{"formula": "SiTe₂", "sg": "P2₁/c, #14", "case": "free-standing 2D crystal, 2-layer stack", "xc": "r2SCAN+rVV10", "CBM depth below vacuum [eV]": 4.0}
{"formula": "Ba2In5P5", "sg": "Pnma", "case": "(001) surface, ending in P over In, from the bulk band edges", "xc": "r2SCAN+rVV10", "CBM depth below vacuum [eV]": 4.0}
{"formula": "(001)-oriented VTiO₄ surface", "sg": "P2₁/m, #11", "case": "film 17.9 angstroms in thickness", "xc": "LDA+U", "CBM depth below vacuum [eV]": 4.0}
{"formula": "LiMnPO4", "sg": "Cmcm", "case": "(010) surface, ending in half a plane of O over Li, from the bulk band edges", "xc": "HSE06", "CBM depth below vacuum [eV]": 2.4}
{"formula": "BaTiF6", "sg": "R-3m", "case": "(11-20) surface, 11.1 Å film", "xc": "r2SCAN", "CBM depth below vacuum [eV]": 4.6}
{"formula": "(010)-oriented Ga₂Ca₅Sb₆ surface", "sg": "Pbam, #55", "case": "outermost layer a half layer of Ca, subsurface Ca and Sb, from the bulk band edges", "xc": "HSE06", "CBM depth below vacuum [eV]": 2.8}
{"formula": "(110)-oriented CdY₂S₄ thiospinel surface", "case": "outermost layer a half layer of Y, subsurface S, from the bulk band edges", "xc": "r2SCAN+rVV10", "CBM depth below vacuum [eV]": 4.0}
{"formula": "ScSr₂SbO₆", "case": "(010)-cut slab, ~11 Å thick", "xc": "PBEsol", "CBM depth below vacuum [eV]": 3.8}
{"formula": "(100)-oriented CoMg₂H₅ surface", "sg": "P4/nmm, #129", "case": "outermost layer 2 H, subsurface Mg₂CoH, from the bulk band edges", "xc": "HSE06", "CBM depth below vacuum [eV]": 3.0}
{"formula": "Mg2CdZn2S5", "sg": "I-4m2", "case": "(100) surface, 5.9 Å film", "xc": "r2SCAN", "CBM depth below vacuum [eV]": 3.4}
{"formula": "(001)-oriented K₃HoP₂O₈ surface", "sg": "P2₁/m, #11", "case": "outermost layer O, subsurface K, from the bulk band edges", "xc": "HSE06", "remark": "4f levels left out", "CBM depth below vacuum [eV]": -1.6}
{"formula": "(210)-oriented BeZn₃Te₄ surface", "sg": "P4̄3m, #215", "case": "outermost layer Be (out of ZnBe), subsurface Te, a half layer of Zn and Te, from the bulk band edges", "xc": "r2SCAN+rVV10", "CBM depth below vacuum [eV]": 2.9}
{"formula": "CsN3O4", "sg": "Pca21", "case": "(110) surface, ending in Cs over O and Cs, from the bulk band edges", "xc": "HSE06", "CBM depth below vacuum [eV]": 2.5}
{"formula": "(010)-oriented wolframite-type VInO₄ surface", "case": "outermost layer 2 O, subsurface In, from the bulk band edges", "xc": "r2SCAN", "CBM depth below vacuum [eV]": 5.1}
{"formula": "CaO2", "sg": "Pna21", "case": "(010) surface, 3.6 Å film", "xc": "HSE06", "CBM depth below vacuum [eV]": 1.7}
{"formula": "(100)-oriented Al₂CaSe₄ surface", "sg": "I422, #97", "case": "film 7.4 angstroms in thickness", "xc": "WC", "CBM depth below vacuum [eV]": 3.3}
{"formula": "BSe", "sg": "R3m, #160", "case": "free-standing 2D crystal, 2-layer stack", "xc": "rev-vdW-DF2", "CBM depth below vacuum [eV]": 3.3}
{"formula": "(100)-oriented ordered Ga₀.₅Al₀.₅Sb surface", "sg": "Pmn2₁, #31", "case": "film 13.0 angstroms in thickness", "xc": "HSE06", "CBM depth below vacuum [eV]": 3.7}
{"formula": "FePtSbO6", "sg": "P-31c", "case": "(10-10) surface, ending in half a plane of Fe2O4 over PtSbO4, from the bulk band edges", "xc": "r2SCAN+U", "CBM depth below vacuum [eV]": 4.9}
{"formula": "two-layer pseudowollastonite (CaSiO₃)", "case": "(110) slab, outermost layer a half layer of CaO₂, subsurface O, CaSiO, O, O, CaSi and 2 O, from the bulk band edges", "xc": "HSE06", "CBM depth below vacuum [eV]": 0.8}
{"formula": "HfZrSSe3", "sg": "Cm", "case": "sheet, 3 layers", "xc": "HSE06@PBE", "CBM depth below vacuum [eV]": 4.8}
{"formula": "(110)-oriented GaInAg₂Te₄ surface", "sg": "I4̄, #82", "case": "outermost layer Te, subsurface AgIn, from the bulk band edges", "xc": "r2SCAN+rVV10", "CBM depth below vacuum [eV]": 4.5}
{"formula": "olivine FePO4", "sg": "Pnma", "case": "(010) surface, ending in O over FePO2, from the bulk band edges", "xc": "r2SCAN+U", "CBM depth below vacuum [eV]": 6.0}
{"formula": "(100)-oriented Sn₂Te₅ surface", "sg": "C2/m, #12", "case": "film 17.5 angstroms in thickness", "xc": "r2SCAN", "CBM depth below vacuum [eV]": 4.0}
{"formula": "CsCaSbBr6", "sg": "P312", "case": "(11-20) surface, 3.7 Å film", "xc": "PBEsol", "CBM depth below vacuum [eV]": 4.0}
{"formula": "Ti3Pt4Bi2Sb2", "sg": "I-42m", "case": "(101) surface, ending in half a plane of Bi over Pt, from the bulk band edges", "xc": "r2SCAN", "CBM depth below vacuum [eV]": 3.8}
{"formula": "(011)-oriented InCuSeS surface", "sg": "I2₁2₁2₁, #24", "case": "outermost layer Se, subsurface In, from the bulk band edges", "xc": "HSE06", "CBM depth below vacuum [eV]": 4.7}
{"formula": "(110)-oriented Mo₂ZnO₄ surface", "sg": "Fd3̄m, #227", "case": "outermost layer a half layer of MoO₂, subsurface ZnMoO₂, MoO₂ and ZnMoO₂, from the bulk band edges", "xc": "r2SCAN+U", "CBM depth below vacuum [eV]": 2.3}
{"formula": "(111̄)-oriented Tl₄Si₅O₁₂ surface", "sg": "C2/c, #15", "case": "outermost layer O, subsurface O and 2 O, from the bulk band edges", "xc": "r2SCAN", "CBM depth below vacuum [eV]": 2.2}
{"formula": "SnPbTe₂", "sg": "Amm2, #38", "case": "free-standing 2D crystal, 2-layer stack", "xc": "HSE06@PBE", "remark": "doubtful", "CBM depth below vacuum [eV]": 3.1}
{"formula": "lanarkite (Pb₂O₅S)", "case": "(001) slab, outermost layer O, subsurface S, from the bulk band edges", "xc": "r2SCAN", "CBM depth below vacuum [eV]": 3.9}
{"formula": "Cd2Mn3O8", "sg": "C2/m", "case": "(110) surface, ending in O over O and Cd, from the bulk band edges", "xc": "HSE06", "CBM depth below vacuum [eV]": 4.3}